{"formula": "GaAlO3", "sg": "Pna21, #33", "xc": "r²SCAN", "isochoric specific heat capacity (298 K) [kJ/(kg K)]": 0.593}
{"formula": "Rb4KAg3F12", "sg": "I4/mmm, #139", "xc": "HSE06", "maximum absolute site-projected moment within Ag spheres [μ_B]": 0.93, "maximum absolute site-projected moment within F spheres [μ_B]": 0.16}
{"formula": "Cu4Zn", "sg": "C2/m, #12", "xc": "r²SCAN", "perceptual lightness L*": 88, "CIELAB a*": 5, "CIELAB b* (+ yellow, − blue)": 15, "chroma C*": 16}
{"formula": "PtCo3Al", "sg": "Imm2, #44", "case": "on the lattice of PtCu3Al", "xc": "HSE06", "computed band gap [eV]": 0.00}
{"formula": "NbPt", "sg": "P4/mmm, #123", "xc": "r²SCAN", "bulk modulus B [GPa]": 249}
{"formula": "WAl5", "sg": "R32, #155", "case": "+2.4% uniaxial strain along [1-100]", "xc": "PET-MAD-S 1.6 (machine-learned potential)", "remark": "without LO-TO splitting", "maximum zone-center phonon frequency (no LO-TO splitting) [1/cm]": 392}
{"formula": "Sr2BaAsPO8", "sg": "R3m, #160", "xc": "HSE06+BSE", "Eb (lowest direct exciton) [eV]": 1.324, "energy of the lowest optically active exciton [eV]": 5.763, "optical absorption threshold at 10 per micron [eV]": 5.640, "reflectance at 589 nm [%]": 8.285, "n(589 nm)": 1.808}
{"formula": "SrLaGa3", "sg": "Cmcm, #63", "xc": "r2SCAN+rVV10", "formation energy per atom [eV/atom]": -0.68}
{"formula": "HfTaMg2", "sg": "P4/mmm, #123", "xc": "PBEsol", "bulk modulus B [GPa]": 90}
{"formula": "Ge4Se9", "sg": "Pca21, #29", "case": "point defect Sb_Se, site 4a at 0.15 0.34 0.48, in the growth that favours it most", "xc": "r2SCAN+rVV10 with HSE06 band edges", "E_form (EF at midgap) [eV]": 2.01}
{"formula": "Bi2O2Se", "sg": "I4/mmm, #139", "xc": "r²SCAN", "mass per unit volume [g cm⁻³]": 9.43, "energy above the convex hull of competing phases [meV/atom]": -49, "cohesive energy of the solid [eV/atom]": 3.60}
{"formula": "Cu2ZnSI2", "sg": "Cmc21", "xc": "r2SCAN+rVV10", "Vzz(I) [×10²¹ V/m²]": 6.32, "I quadrupolar asymmetry parameter ηQ": 0.10, "magnitude of the I quadrupole coupling constant [MHz]": 105, "highest nuclear quadrupole resonance frequency of iodine [MHz]": 31.5}